Simulation summary

triclinic HgInAlTe$_{2}$Se$_{2}$ (P1) / r²SCAN+rVV10 / average atomic basin volume of mercury from Bader analysis: 27.6 Å³ / average atomic basin volume of indium from Bader analysis: 22.6 Å³ / average atomic basin volume of aluminum from Bader analysis: 7.4 Å³ / average atomic basin volume of tellurium from Bader analysis: 41.5 Å³ / average atomic basin volume of selenium from Bader analysis: 35.3 Å³
cubic NbO (niobium monoxide) (Pm$\bar{3}$m) / DFT-r2SCAN / DOS(E$_{F}$): 0.35 per eV per atom
hexagonal Zr$_{6}$CoGa$_{2}$H$_{10}$ (P$\bar{6}$2c) / DFT-r2SCAN / mean atomic volume: 10.5 Å³ per atom
monoclinic KCaAsS$_{4}$ (P2$_{1}$/m) / r²SCAN+rVV10 shifted to the HSE06 gap / index of refraction at 589 nm for light polarized 31° from the c-axis: 2.16 / index of refraction along b at a wavelength of 589 nm: 2.22 / refractive index at 589 nm in a direction 13° from the a axis: 2.24
cubic Sr$_{12}$Pd$_{6}$In (Im$\bar{3}$) / DFT-r2SCAN / magnetic polarization J: 0.048 T / spin polarization at the Fermi level: -19 %
tetragonal Sc$_{2}$SnO$_{2}$ (I4/mmm) / DFT-r2SCAN / interband contribution to ε$_{2}$ at 3 eV: 7.4 / interband contribution to ε$_{2}$ at 5 eV: 5.1
La2Ni3CuP4 (P-4m2) / DFT-r2SCAN / lightness in the CIE L*a*b* color space: 72 / CIELAB red-green coordinate a*: 0.00 / b* value: -1 / C*$_{ab}$: 1
trigonal Sb$_{4}$TeSe$_{3}$Br$_{4}$ (P3m1) / SCAN+rVV10 / directional harmonic mean hole mass ⟨1/m$_{h}$*⟩⁻¹: 0.707 m0 / mixing enthalpy with respect to P3m1 SbTeBr and P3m1 SbSeBr: 2.934 meV/atom
orthorhombic Cu$_{2}$CdSiS$_{4}$ (Pmn2$_{1}$) / r²SCAN+SOC / thermoelectric power of the undoped crystal parallel to the a axis at 900 K: -525 μV K⁻¹ / intrinsic Seebeck coefficient along the b axis at 900 K: -702 μV K⁻¹ / thermoelectric power of the undoped crystal parallel to the c axis at 900 K: -658 μV K⁻¹
Zr4ZnGa3 (Pmm2) / DFT-r2SCAN / interband contribution to ε$_{2}$ at 0.5 eV: 37 / interband contribution to ε$_{2}$ at 0.75 eV: 31 / interband contribution to ε$_{2}$ at 1 eV: 26 / interband contribution to ε$_{2}$ at 1.25 eV: 21 / interband contribution to ε$_{2}$ at 1.5 eV: 18 / interband contribution to ε$_{2}$ at 2 eV: 10
monoclinic Pd$_{2}$Pt$_{8}$Ga (C2/m) / DFT-r2SCAN / real part ε$_{1}$ of the complex permittivity for 633 nm light: -19 / imaginary part of the dielectric constant at a wavelength of 633 nm: 26
triclinic Gd$_{4}$Hf$_{3}$O$_{12}$ (P$\bar{1}$) / DFT-r2SCAN / hydrostatic pressure coefficient of the energy gap: 4.0 meV/GPa / calculated volumetric deformation potential of the energy gap: -0.68 eV / slope of ln(magnetic moment) vs. ln(volume): 0.02 / modulus of hydrostatic compression: 169 GPa
monoclinic SrP$_{2}$O$_{6}$ (strontium metaphosphate) (P2$_{1}$/c), at a temperature of 300 K / DFT-r2SCAN / cutoff frequency for 50% of the phonon heat transport in 100 nm grains: 77 cm^-1 / cutoff frequency for 90% of the phonon heat transport in 100 nm grains: 559 cm^-1
InP/In$_{0.375}$Ga$_{0.625}$As$_{0.875}$P$_{0.125}$ heterojunction, coherently strained to (001)-oriented InP / HSE06+SOC / E$_{c}$(In$_{0.375}$Ga$_{0.625}$As$_{0.875}$P$_{0.125}$) - E$_{c}$(InP): -0.231 eV / E$_{v}$(InP) - E$_{v}$(In$_{0.375}$Ga$_{0.625}$As$_{0.875}$P$_{0.125}$): -0.470 eV / calculated bandgap of InP: 1.384 eV / calculated bandgap of In$_{0.375}$Ga$_{0.625}$As$_{0.875}$P$_{0.125}$: 0.683 eV
CaAgBi (P63mc), holes / r²SCAN+SOC (remark: The undoped crystal's own electrons and holes change the coefficient by 10 μV/K or more up to 10²⁰ per cm³ at 300 K, up to 10²⁰ at 600 K and up to 10²⁰ at 900 K, and the second set's often at heavier doping and lower temperature too. Those values, of which some even have their sign reversed, hang on the overlap, and on giving electrons and holes the same relaxation time. r2SCAN can close a real gap. HSE06 gives these bands no gap) / thermopower at 300 K for a doping level of 1e+18 cm⁻³: -44 μV K⁻¹ / thermopower at 300 K for a doping level of 1e+19 cm⁻³: -41 μV K⁻¹ / thermopower at 300 K for a doping level of 1e+20 cm⁻³: 13 μV K⁻¹
tetragonal AcIrBeN (P4/nmm) / DFT-r2SCAN / 400–700 nm absorption cross section per volume of a sphere in water in the small-particle limit: 30 μm²/μm³ / 700–1350 nm absorption cross section per volume of a sphere in water in the small-particle limit: 4.7 μm²/μm³
In$_{0.625}$Al$_{0.375}$As$_{0.875}$P$_{0.125}$/In$_{0.625}$Ga$_{0.375}$As heterojunction, coherently strained to (001)-oriented InP / HSE06+SOC / E$_{c}$(In$_{0.625}$Ga$_{0.375}$As) - E$_{c}$(In$_{0.625}$Al$_{0.375}$As$_{0.875}$P$_{0.125}$): -0.466 eV / E$_{v}$(In$_{0.625}$Al$_{0.375}$As$_{0.875}$P$_{0.125}$) - E$_{v}$(In$_{0.625}$Ga$_{0.375}$As): -0.257 eV / calculated bandgap of In$_{0.625}$Al$_{0.375}$As$_{0.875}$P$_{0.125}$: 1.259 eV / calculated bandgap of In$_{0.625}$Ga$_{0.375}$As: 0.536 eV
Ti11CuP8 (Pbam) / DFT-r2SCAN / Ti 3d projected DOS at the Fermi level (states/eV per Ti atom): 1.01 / Cu 3d projected DOS at the Fermi level (states/eV per Cu atom): 0.10 / P 3p projected DOS at the Fermi level (states/eV per P atom): 0.062
rhombohedral LaCu$_{2}$Si (R$\bar{3}$m) / DFT-PBEsol / C13: 56.10 GPa / C33: 138.1 GPa / C44: 32.19 GPa / polycrystalline Poisson's ratio ν (Hill average): 0.295 / isotropic aggregate V$_{P}$: 4.829 km s⁻¹ / polycrystalline transverse sound velocity: 2.604 km s⁻¹
triclinic ordered W$_{0.5}$Mo$_{0.5}$ (P$\bar{1}$) / DFT-r2SCAN / W 5d projected DOS at the Fermi level (states/eV per W atom): 0.35 / Mo 4d projected DOS at the Fermi level (states/eV per Mo atom): 0.42
BeMg2O3 (Imm2) / DFT-r2SCAN / lowest zone-centre optic mode frequency (negative when imaginary): 215.4 cm^-1
monoclinic LaBiSe$_{3}$ (P2$_{1}$/m) / r²SCAN+rVV10 / G: 23.0 GPa / modulus of elasticity: 60.7 GPa / Poisson coefficient: 0.32 / density: 6.64 g/cm^3 / modulus of hydrostatic compression: 54.1 GPa / universal anisotropy index (5G_V/G$_{R}$ + K$_{V}$/K$_{R}$ − 6): 0.98
cubic Rb$_{2}$LiAlH$_{6}$ (110) surface (Fm$\bar{3}$m), film 8.4 angstroms in thickness / DFT-r2SCAN / surface ionization potential (IP): 4.47 eV
hexagonal Sr$_{6}$CuBi$_{2}$ (P$\bar{6}$2m) / r²SCAN+rVV10 / average atomic basin volume of strontium from Bader analysis: 25.3 Å³ / average atomic basin volume of copper from Bader analysis: 61.2 Å³ / average atomic basin volume of bismuth from Bader analysis: 61.5 Å³